First-principles data

When C15H10MnO7 [C2/c] is calculated with r²SCAN+rVV10, the mean Mn spin magnetic moment including the spin polarization it induces is 5 μB.